DFT results

| Formula | Space group | Theory | Magnetic anisotropy constant [MJ/m³] | Magnetic anisotropy energy [meV per magnetic atom] | Spin magnetisation [T] |
|---|---|---|---|---|---|
| FeRh4Zn2Sn | P4/mmm | r2SCAN + spin-orbit coupling | -0.34 | -0.24 | 0.47 |